orthorhombic Ga<sub>3</sub>La<sub>3</sub>Si<sub>2</sub> (space group Cmcm)
functional: DFT-r2SCAN
number of 5d electrons per lanthanum atom in filled states: 2.2
La 5d-band center vs. E<sub>F</sub> (occupied states): -2.00 eV
number of 4f electrons per lanthanum atom in filled states: 0.1
La 4f-band center vs. E<sub>F</sub> (occupied states): -1.75 eV
number of 4s electrons per gallium atom in filled states: 1.1
Ga 4s-band center vs. E<sub>F</sub> (occupied states): -6.81 eV

tetragonal Zn<sub>7</sub>La<sub>2</sub>Ge (space group P-4m2)
functional: DFT-r2SCAN
rigidity modulus: 38.0 GPa
modulus of elasticity: 98.1 GPa
Poisson coefficient: 0.29
density: 6.94 g/cm^3
K: 77.7 GPa
universal anisotropy index (5G_V/G<sub>R</sub> + K<sub>V</sub>/K<sub>R</sub> − 6): 0.34

tetragonal PdZr<sub>2</sub>Sb<sub>3</sub> (space group P-4m2), (100)-oriented surface, top layer ZrSb<sub>2</sub>, then ZrPdSb
functional: DFT-r2SCAN
workfunction: 4.29 eV

Li4CoF7 (space group P1)
functional: r2SCAN+U
average volume per atom: 10.0 Å³ per atom

GaN/In0.25Al0.75N on ZnO(0001)
functional: HSE06 + SOC
computed E<sub>g</sub>(first layer): 3.04 eV
computed E<sub>g</sub>(second layer): 3.56 eV

BiTcO5 (space group P-1)
functional: DFT-HSE06
computed E<sub>g</sub>^dir: 2.69 eV

tetragonal ordered Hg<sub>0.5</sub>Cd<sub>0.5</sub>Te (space group P-4m2), point defect v<sub>Hg</sub>
functional: DFT-HSE06
remark: further charges may be stable
(-2/0) defect level above the top of the valence band: 0.40 eV
(-2/0) defect level below the bottom of the conduction band: 0.32 eV

inverse Heusler GaNiFe<sub>2</sub>
functional: PBEsol+DMFT
largest persistent d-electron local moment in the paramagnet: 2.376 μB
maximum equal-time d-shell moment: 2.642 μB

cubic SrTiO<sub>3</sub> (100)/Nowotny–Juza LiZnP (110) junction, lattice match 2
functional: r2SCAN+rVV10
work per unit area to separate the interface into two free surfaces: 1.09 J m⁻²
shortest interfacial contact distance: 1.98 Å
interface dipole Δ: -0.0947 eV

rhombohedral WSc<sub>6</sub>O<sub>12</sub> (space group R-3)
functional: DFT-HSE06
computed E<sub>g</sub>^dir: 4.83 eV
bandgap calculated with spin–orbit coupling (SOC): 4.61 eV

monoclinic Mn<sub>10</sub>ZrSi<sub>2</sub> (space group P2<sub>1</sub>)
functional: DFT-r2SCAN
plasma frequency ω<sub>p</sub>: 1.10 eV
Fermi velocity v<sub>F</sub> (rms): 1.01 ×10⁵ m/s
bulk resistivity × electron mean free path: 44.2 ×10⁻¹⁶ Ω m²
ω<sub>p</sub>,min: 0.97 eV
ħω_p (max): 1.21 eV
product of resistivity and electron mean free path along the most favourable axis: 36.7 ×10⁻¹⁶ Ω m²

orthorhombic Sn<sub>4</sub>CuNiCa<sub>2</sub> (space group Amm2)
functional: DFT-r2SCAN
DOS(E<sub>F</sub>): 0.35 per eV per atom

cubic CaSe (100) deposited on cubic perovskite RbGeI<sub>3</sub> (110), lattice match 2
functional: r2SCAN+rVV10 with HSE06 band edges
valence band offset E<sub>v</sub>(film) − E<sub>v</sub>(substrate): -0.234 eV
conduction band offset E<sub>c</sub>(film) − E<sub>c</sub>(substrate): 2.25 eV

tetragonal AgNiMg<sub>2</sub> (space group P4/mmm)
functional: DFT-r2SCAN
worst-axis ρ<sub>0λ</sub>: 12.5 ×10⁻¹⁶ Ω m²
current spin polarization: 23 %

triclinic AuLa<sub>3</sub>S<sub>6</sub> (space group P-1)
functional: r2SCAN+rVV10
incompressibility: 60 GPa

orthorhombic NbMnCs<sub>2</sub>Se<sub>4</sub> (space group Fddd)
functional: r2SCAN+rVV10
EFG tensor eigenvalue V<sub>zz</sub> for Cs: -2.13 ×10²¹ V/m²
η<sub>Q</sub>(Cs): 0.70
absolute value of the nuclear quadrupole coupling constant of cesium: 0.177 MHz
highest NQR transition frequency for Cs: 0.036 MHz
EFG tensor eigenvalue V<sub>zz</sub> for Mn: -4.11 ×10²¹ V/m²
η<sub>Q</sub>(Mn): 0.07

rock-salt mercury selenide
functional: DFT-r2SCAN
remark: has imaginary modes
most negative vibrational frequency of the lattice: -80 cm-1
highest phonon frequency ω<sub>max</sub>: 158 cm-1

monoclinic PdGeS<sub>4</sub> (space group P2/m)
functional: PET-OMAD-S (machine-learned potential)
remark: doubtful: it includes the strain energy of another functional's geometry
enthalpy of formation: -0.31 eV atom⁻¹

orthorhombic ordered Sn<sub>0.25</sub>Si<sub>0.75</sub>O<sub>2</sub> (space group Pmmm)
functional: rigid-ion Morse (force field)
lowest Γ-point phonon frequency excluding acoustic modes (imaginary reported as negative): -115.0 cm-1

tetragonal Pt<sub>3</sub>CrSr<sub>2</sub>As<sub>4</sub> (space group P-4m2)
functional: DFT-r2SCAN
remark: metallic, and in good metals electrons carry most of the heat
B/G: 2.56
speed of longitudinal sound waves: 4.08 km/s
transverse sound velocity: 2.07 km/s
average sound velocity: 2.32 km/s
T<sub>Debye</sub>: 254 K
minimum lattice thermal conductivity: 0.62 W/m·K

tetragonal GaPtRhMn (space group I-4m2)
functional: DFT-r2SCAN
magnetization M: 0.00 μB/atom

orthorhombic Ru<sub>5</sub>V<sub>6</sub>Nb (space group Cmmm)
functional: r2SCAN + SOC
magnetocrystalline anisotropy energy per unit volume: 0.033 MJ/m³
MCA energy: 0.0057 meV per magnetic atom
spin magnetization μ₀M: 0.14 T

trigonal BiSiTe<sub>3</sub> (space group P-31m)
functional: strained cells' stresses (r2SCAN+rVV10)
longitudinal modulus used as AMSET input: 40 GPa

tetragonal Al<sub>2</sub>GaCo<sub>3</sub> (space group P4/mmm)
functional: DFT-HSE06
enthalpy of formation: -0.33 eV atom⁻¹